Sn6P2Se3S (C2/m) by r2SCAN+rVV10 -> distance to the convex hull 76 meV atom⁻¹, cohesive energy 3.53 eV per atom, total DOS at the Fermi energy 0.36 per eV per atom, Sommerfeld parameter γ from the bare DOS at E_F 10.3 mJ/(mol K²), density ρ 5.96 g/cm³, formation energy with SOC -0.262 eV per atom
SrIr₂O₄ (Pnma) by a learned potential, quasi-harmonic to first order, at constant pressure, on a structure that the potential relaxed and DFT didn't -> constant-pressure heat capacity at room temperature from a machine-learning potential 133.0 J/(mol K)
Pd20Sb7 with Ni on 10 of 20 Pd sites and Bi on 1 of 7 Sb sites by r2SCAN meta-GGA (remark: it fails the test of stability) -> ΔV/V on formation from the elements -16.4 %, formation energy (E_form) -0.215 eV/atom, energy above the convex hull of competing phases 0.068 eV/atom
SrPt2Zn2 (I4/mmm) by r2SCAN meta-GGA -> distance to the convex hull 11 meV atom⁻¹, cohesive energy 3.97 eV per atom, total DOS at the Fermi energy 0.29 per eV per atom, Sommerfeld parameter γ from the bare DOS at E_F 3.35 mJ/(mol K²), density ρ 10.4 g/cm³, formation energy with SOC -0.723 eV per atom
Ti₃Si (P4₂/n), double counting: fixed, bands: pbesol, kelvin: 600 by PBEsol+DMFT at 600 K with a fixed double counting -> percentage of magnetic-ion-derived states at the poorer edge of the DMFT gap E_g, reported as 0 if E_g is zero or set by a wide band 0.00 %, electronic heat capacity coefficient by DMFT 12.8 mJ/(mol K²)
D019 ZrNi₃ by r2SCAN meta-GGA -> distance to the convex hull 0.0 meV atom⁻¹, cohesive energy 5.35 eV per atom, total DOS at the Fermi energy 0.33 per eV per atom, Sommerfeld parameter γ from the bare DOS at E_F 3.08 mJ/(mol K²), density ρ 8.65 g/cm³ [experiment: density 8.3 g/cm³]
ZnAu₂SnTe₄ (I4̄2m) by r2SCAN+rVV10 -> distance to the convex hull 98 meV atom⁻¹, cohesive energy 3.00 eV per atom, total DOS at the Fermi energy 0.10 per eV per atom, Sommerfeld parameter γ from the bare DOS at E_F 2.00 mJ/(mol K²), density ρ 7.28 g/cm³, formation energy with SOC -0.139 eV per atom
Ti₂Zr₂N (P4/mmm) by PBEsol+DMFT -> electronic heat capacity coefficient 13.295 mJ/(mol K²)
Y₃Co₂Ge₄ (C2/m) by r2SCAN meta-GGA -> Cv (T = 50 K) 62.1 J/(mol K), Cv (T = 100 K) 145.8 J/(mol K), Cv (T = 200 K) 198.9 J/(mol K), Cv (T = 298 K) 212.4 J/(mol K), Cv (T = 600 K) 221.4 J/(mol K), Cv (T = 1000 K) 223.2 J/(mol K)
TiIn₂Sn (P2/m) by PET-OMat, harmonic, at constant volume, on a structure that the potential relaxed and DFT didn't -> MLIP harmonic C_V(298 K) 96.8 J/(mol K)
Nb₂RuZn (P4/mmm) by PBEsol+DMFT -> electronic heat capacity coefficient 7.432 mJ/(mol K²)
ScPd5Ge (P4/mmm) by r2SCAN meta-GGA -> distance to the convex hull 0.0 meV atom⁻¹, cohesive energy 4.81 eV per atom, total DOS at the Fermi energy 0.17 per eV per atom, Sommerfeld parameter γ from the bare DOS at E_F 2.87 mJ/(mol K²), density ρ 9.68 g/cm³
Sc₆SiTe₃Se₂ (C2/m) by r2SCAN meta-GGA -> distance to the convex hull 4 meV atom⁻¹, cohesive energy 4.84 eV per atom, total DOS at the Fermi energy 0.52 per eV per atom, Sommerfeld parameter γ from the bare DOS at E_F 14.9 mJ/(mol K²), density ρ 5.05 g/cm³, formation energy with SOC -1.442 eV per atom
Sr₂Pd₃ZnSb₄ (P4̄m2) by r2SCAN meta-GGA -> distance to the convex hull 22 meV atom⁻¹, cohesive energy 3.51 eV per atom, total DOS at the Fermi energy 0.32 per eV per atom, Sommerfeld parameter γ from the bare DOS at E_F 7.6 mJ/(mol K²), density ρ 7.34 g/cm³, formation energy with SOC -0.755 eV per atom
Co₂Ag (I4/mmm) by PBEsol+DMFT -> electronic heat capacity coefficient 96.75 mJ/(mol K²)
HfCd (P4/nmm) by PET-OMAD-S (machine-learned potential) -> lowest optical phonon frequency at Γ (imaginary shown as negative) 74.30 cm⁻¹, average linear CTE at room temperature 16.61 ppm/°C, Grüneisen parameter at room temperature 2.103, Cp (300 K) 50.34 J/(mol K), standard entropy at 298.15 K 87.56 J/(mol K)